Cu4Au2O7 (space group C2); DFT (r2SCAN); density 7.87 g/cm³; energy above competing phases 61 meV/atom; cohesive energy 3.73 eV/atom
ZrVF6 (space group Fm-3m); DFT-PBEsol; density 3.22 g/cm³
Y3AgIr2 (space group P-3m1); DFT-PBEsol; density 10.35 g/cm³; mean distance to the nearest neighbour 2.954 Å; lattice constant a 4.849 Å; lattice constant c 5.981 Å; mean distance from Ir to its 8 nearest neighbours 2.969 Å; mean distance from Ag to its 8 nearest neighbours 2.995 Å
CaBrCl (space group P21/c); DFT-PBE; density 2.91 g/cm³; energy above competing phases 33 meV/atom; cohesive energy 3.80 eV/atom
Hf6AlPb2 (space group P-62m); r2SCAN+rVV10; density 12.80 g/cm³; energy above competing phases 10 meV/atom; cohesive energy 5.80 eV/atom; states at Fermi level 0.48 per eV per atom
Zr3Ti3WSb2 (space group P-62m); DFT (r2SCAN); density 7.71 g/cm³; energy above competing phases 87 meV/atom; cohesive energy 5.35 eV/atom; states at Fermi level 0.75 per eV per atom
BaPd2Pb2 (space group I4/mmm); DFT (r2SCAN); density 9.34 g/cm³; cohesive energy 3.74 eV/atom; states at Fermi level 0.65 per eV per atom
BaAl3 (space group Cmcm); DFT (r2SCAN); density 3.45 g/cm³; cohesive energy 3.46 eV/atom; states at Fermi level 0.395 per eV per atom
NaTh2Se4S2 (space group Immm); r2SCAN+rVV10; density 6.23 g/cm³; energy above competing phases 6 meV/atom; cohesive energy 5.14 eV/atom; states at Fermi level 0.07 per eV per atom
CsPbF3 (space group R3c); DFT (r2SCAN); density 5.97 g/cm³; energy above competing phases -15 meV/atom; cohesive energy 3.93 eV/atom [observed: CsPbF3 (Pm-3m): density = 6 g/cm³]
GeSiO4 (space group Pc); r2SCAN+U; density 3.07 g/cm³
Cs2NaUBr6 (space group Fm-3m); r2SCAN+rVV10; density 4.49 g/cm³; cohesive energy 3.67 eV/atom
RbFeCr2O8 (space group C2/m); r2SCAN+U; density 3.24 g/cm³; energy above competing phases -30 meV/atom
lithium iron nitride (space group Ibam); r2SCAN+rVV10; density 3.19 g/cm³; energy above competing phases -87 meV/atom; cohesive energy 3.82 eV/atom
Li5Pt3Sb3 (space group R3m); DFT (r2SCAN); density 8.45 g/cm³; energy above competing phases 111 meV/atom; cohesive energy 3.57 eV/atom; states at Fermi level 0.36 per eV per atom
HfSnSe4 (space group I-4); DFT-PBEsol; density 5.614 g/cm³; mean distance to the nearest neighbour 2.520 Å; lattice constant a 5.781 Å; lattice constant c 10.85 Å; mean distance from the Se site to its 2 nearest neighbours 2.535 Å
Co3Al2Si2 (space group Cmmm); DFT (r2SCAN); density 5.74 g/cm³; cohesive energy 4.83 eV/atom; states at Fermi level 0.38 per eV per atom
MgZn2-type ScRu2; DFT (r2SCAN); density 8.48 g/cm³; energy above competing phases -32 meV/atom; cohesive energy 5.94 eV/atom; states at Fermi level 1.01 per eV per atom
ZrTaSi (space group P4/nmm); DFT-PBE; density 9.09 g/cm³; energy above competing phases -15 meV/atom; cohesive energy 7.01 eV/atom; states at Fermi level 0.43 per eV per atom
RuPo2 (space group F-43m); r2SCAN+rVV10; density 10.64 g/cm³; cohesive energy 3.81 eV/atom; states at Fermi level 0.868 per eV per atom
Fe2ScNbO6 (space group P1); r2SCAN+U; density 5.06 g/cm³; energy above competing phases 22 meV/atom
NaMnSe2 (space group Pm); r2SCAN+rVV10; density 4.00 g/cm³; energy above competing phases 190 meV/atom; cohesive energy 3.32 eV/atom
ZrPt2Zn (space group Fm-3m); DFT (r2SCAN); density 13.70 g/cm³; cohesive energy 5.53 eV/atom; states at Fermi level 0.46 per eV per atom
LiCu2TaSe4 (space group I-42m); vdW-DF-cx; density 6.01 g/cm³; energy above competing phases 29 meV/atom